When La3O4Br (Cmcm) (at 300 K) is calculated with r2SCAN meta-GGA, the κL ∥ a (within one 100 nm grain) is 3.9 W m-1 K-1, the lattice thermal conductivity κL of an individual 100 nm crystallite along the b axis is 1.5 W m-1 K-1 and the grain-interior phonon thermal conductivity parallel to c at 100 nm grain size is 3.0 W m-1 K-1.
When EuRh2Si2 (I4/mmm) is calculated with HSE06 hybrid DFT, the calculated band-gap energy is 0.0 eV.
We ran r2SCAN+U and HSE06 on monoclinic FePO4 (P21/c) and found that its ε(0) is 8.
We ran r2SCAN+rVV10 on Al2SbAs (P-4m2) and found that its A({001})/A_total from the Wulff construction is 0.0 %.
When LiNbO3 (R3c) is measured, the electronic permittivity is 4.5 (single crystal, at 1060 nm, square of refractive index at 1.06 um). We ran r2SCAN meta-GGA on ilmenite-type LiNbO3 (R-3) and found that its r2SCAN electronic dielectric constant is 4.15.
We ran HSE06+D3(BJ) on As4O5 (P21/m) and found that its electron band mass is 0.58 m0.
We ran r2SCAN meta-GGA on tin-119 Mössbauer spectra of BaCeSn2S6 (Pmc21) and found that its mean isomer shift δ with respect to CaSnO3 or SnO2 is 1.95 mm/s.
We ran r2SCAN+U+rVV10 on CsMgTiBr6 (C2) and found that its electron band mass is 12.00 m0.
We ran r2SCAN+rVV10 on a NbSbF10(01-1) slab (P-1) and found that its surface energy γ is 0.1 J/m².
When Sc4GeP2 (Cmcm) is calculated with r2SCAN meta-GGA (remark: metallic, and in good metals electrons carry most of the heat), the bulk-to-shear modulus ratio is 1.83, the longitudinal wave speed cL is 6.49 km/s, the transverse acoustic velocity is 3.65 km/s, the mean sound velocity vm is 4.06 km/s, the ΘD is 443 K and the amorphous limit of the lattice thermal conductivity is 1.0 W m-1 K-1.
When Ti5Rh (P4/mmm) is calculated with r2SCAN meta-GGA, the density of states within about 0.2 eV of the Fermi energy is 1.146 states/eV per atom, the directionally averaged bare plasma frequency is 4.222 eV, the intraband plasma frequency ωp (E ∥ ab) is 4.869 eV, the intraband plasma frequency ωp (E ∥ c) is 2.464 eV, the orientation-averaged ρλ product is 8.863 10⁻¹⁶ Ω m² and the ρλ figure of merit for basal-plane transport is 6.696 10⁻¹⁶ Ω m².
We ran r2SCAN+rVV10 on Co(0001) bonded to rock salt-structured HfN(110) and found that its separation work is 3.67 J/m², its work of adhesion (lesser of the work of separation and twice the metal surface energy) is 3.67 J/m², its Young–Dupré contact angle is 63.9 degrees and its separation between the metal and substrate slabs is 2.14 angstrom.
When Sc4RuRh (P4/mmm) is calculated with r2SCAN meta-GGA, the E_hull is 52 meV per atom, the cohesive energy is 5.21 eV/atom and the D_calc is 5.34 g/cm³.
We ran r2SCAN meta-GGA on Pr3Ni (Pnma) and found that its formation energy from the elements is -0.1 eV/atom.
When half-Heusler YPtBi is calculated with r2SCAN+rVV10, the bulk modulus K is 101 GPa.
When Mn3FeCo4 (P4/mmm) is calculated with r2SCAN meta-GGA, the bulk modulus K is 205 GPa.